hexagonal Ca3La2Pb3 (P63/mcm, no. 193)
functional: r2SCAN+rVV10
density: 6.13 g cm⁻³
decomposition energy (negative if stable): 32 meV per atom
cohesive energy E_c: 3.79 eV/atom
DOS at the Fermi level: 0.16 per eV per atom

orthorhombic InSBr (Pmmn, no. 59)
functional: HSE
calculated min. direct gap: 2.72 eV